Calculated properties

formula	space group	case	method	result
ordered CaTe0.8Se0.2	Immm, orthorhombic	-	r²SCAN + SOC	intrinsic S at T = 900 K (DOS scattering model) 62 μV/K
TlIn5Se8	C2/m, monoclinic	-	r²SCAN+rVV10	average Bader volume of Tl 33.0 Å³; average Bader volume of In 17.8 Å³; average Bader volume of Se 31.8 Å³
SrHf(BO3)2	R-3, rhombohedral	-	HSE06 hybrid DFT	ion-clamped dielectric constant 3.01; refractive index 1.74; n_max − n_min 0.124; R (below Eg) 0.072; clamped-ion polarisability 11.6 Å³ per formula unit
Ba2Co4Ge3As	Amm2, orthorhombic	-	r2SCAN meta-GGA	E_form -0.41 eV atom⁻¹
Ta2NbO6	P42/mnm, tetragonal	-	r2SCAN meta-GGA	E_form -2.83 eV atom⁻¹
Al3B2As5	R3m	+1.2% biaxial strain in the (10-10) plane	DFT (PBEsol)	E(ε) − E(0) 3.267 meV/atom; mean in-plane normal stress in the tension-positive convention 2.258 GPa
SrPd4In	F-43m, cubic	-	r2SCAN meta-GGA	DOS near EF (about ±0.2 eV) 0.412 states/eV per atom; direction-averaged ωp 3.908 eV; orientation-averaged ρλ product 16.73 10⁻¹⁶ Ω m²
Li2Mg2P3O9N	P213, cubic	V_P defect, in equilibrium with the competing phases the host would decompose into	r²SCAN with HSE06 band edges	E_form at the VBM (q = +1) 7.52 eV; E_form at the VBM (q = 0) 11.24 eV; E_form at the VBM (q = -2) 17.03 eV; E_form at the VBM (q = -3) 21.14 eV